DFT results

Zn2PdK2Cl8 [#12] was studied in rev-vdW-DF2 (remark: doubtful: it includes the strain energy of another functional's geometry), where its ΔHf equals -1.4 eV per atom.
Sc3Sb2Te [#194] was studied in r²SCAN+rVV10, where its ΔHf equals -1.2 eV per atom.
Within r²SCAN+rVV10, hexagonal nickel nitride is found to have a ΔHf of 0.0 eV per atom.
Within r²SCAN+rVV10, C4H5AgN2 [P21/c] is found to have a ΔHf of 0.0 eV per atom.
AlCu4 [#198] was studied in r²SCAN, where its ΔHf equals -0.1 eV per atom.
PtVTa2 [#123] was studied in r²SCAN+SOC, where its ΔHf equals -0.4 eV per atom.
Within DFT-LDA, Al3AgZr4 [#139] is found to have a ΔHf of -0.4 eV per atom.
ZnPt4Ca2Si3 [#115] was studied in r²SCAN, where its ΔHf equals -1.0 eV per atom.
Bi2RhCoZr2 [#6] was studied in r²SCAN, where its ΔHf equals -0.6 eV per atom.
MgGeTe2 [#166] was studied in optB88-vdW, where its ΔHf equals -0.5 eV per atom.
Zn2AgPd [#225] was studied in HSE (remark: doubtful: it includes the strain energy of another functional's geometry), where its ΔHf equals -0.4 eV per atom.
C24H40O2 [#2] was studied in r²SCAN+rVV10, where its ΔHf equals -0.1 eV per atom.
Hf3Te4S2 [P3m1] was studied in r²SCAN+rVV10, where its ΔHf equals -1.2 eV per atom.
ScAsS [Pnma] was studied in r²SCAN, where its ΔHf equals -1.5 eV per atom.
Within r²SCAN, AcLiSbH [#156] is found to have a ΔHf of -1.1 eV per atom.
Within r²SCAN+rVV10, Sn3SrTe4 [#6] is found to have a ΔHf of -0.7 eV per atom.
Within r²SCAN+rVV10, ZnAgRbTe2 [#67] is found to have a ΔHf of -0.6 eV per atom.
C9H9CuIN3 [#2] was studied in r²SCAN+rVV10, where its ΔHf equals 0.0 eV per atom.
LiInTe2 [R-3m] was studied in r²SCAN+rVV10, where its ΔHf equals -0.7 eV per atom.
Within r²SCAN+rVV10, YTlFr2I6 [#225] is found to have a ΔHf of -1.5 eV per atom.
Within r²SCAN, InCu4Ca [#216] is found to have a ΔHf of -0.2 eV per atom.
Within MACE-MPA-0 (machine-learned potential), copper aluminum ditelluride [#160] is found to have a ΔHf of -0.3 eV per atom.
Within r²SCAN, GaCo2LaC [#63] is found to have a ΔHf of -0.2 eV per atom.
Ni2Co7La3 [#166] was studied in r²SCAN, where its ΔHf equals 0.0 eV per atom.